Simulation summary

At the DFT (r2SCAN) level, Ga2Ag2La in I4/mmm shows an average net Bader charge per La atom of 1.56 e, an average net Bader charge per Ag atom of -0.53 e and an average net Bader charge per Ga atom of -0.26 e. At the DFT (r2SCAN) level, Bi2CaF11 in Ibam shows a D(E_F) with spin-orbit interaction of 0.22 per eV per atom. At the PET-OMAD-S (machine-learned potential) level, Ca2TlKBr6 in R3 shows an elastic stiffness c44 of 9.23 GPa, a VRH Poisson's ratio of 0.346, a polycrystalline longitudinal sound velocity of 2.820 km s⁻¹, a speed of sound (shear waves, polycrystal) of 1.370 km s⁻¹ and a Θ_D (elastic) of 141.5 K. At the r2SCAN+U+rVV10 level, WK2Br2Cl4 in I4/m shows an antiferromagnetic transition temperature of 10 K, a mean-field critical temperature of 14 K, a paramagnetic Curie temperature θ_p of -17 K, a magnon band width of 4.0 meV, a maximum magnon velocity of 3.3 km s⁻¹ and a minimum magnon velocity v_min of 1.8 km s⁻¹.